According to PBE+D3(BJ), monoclinic HfSnZr2S8 [P2/m, no. 10] has a volume of the unit cell of 265.1 Å³ and a number of formula units Z of 1.

According to DFT (LDA), cubic RuPtGaAl [F-43m, no. 216] has a unit cell volume of 214.9 Å³ and a number of formula units Z of 4.

At the DFT (PBEsol) level, orthorhombic RuCoNiSi6 [Imm2, no. 44] shows a cell volume V of 242.0 Å³ and a number of formula units Z of 2.

According to rev-vdW-DF2, rhombohedral Y4P3 [R-3m, no. 166] has a cell volume (hexagonal axes, 21 atoms) of 515.8 Å³.

At the AFQMC level, rocksalt sodium bromide [Fm-3m, no. 225] shows a cell volume of 207.1 Å³ and a number of atoms in the cell of 8.

According to DFT (r2SCAN), Li2Co3FeO8 [R-3m] has a conventional cell volume (hexagonal axes) of 378.4 Å³ and a number of formula units Z of 3.

At the DFT (PBEsol) level, Ba2Cu2In [Immm] shows a unit cell volume of 266.4 Å³, a number of atoms in the cell of 10 and a volume per atom of 26.64 Å³.

According to DFT (r2SCAN), hexagonal LaNiCu [P-6m2, no. 187] has a volume of the unit cell (Z = 1) of 59.49 Å³.